Ba₃Mg₄ (space group I4/mmm, tetragonal); r²SCAN; formation energy relative to the convex hull 97 meV atom⁻¹; E_coh per atom 1.84 eV per atom; density ρ 3.07 g/cm3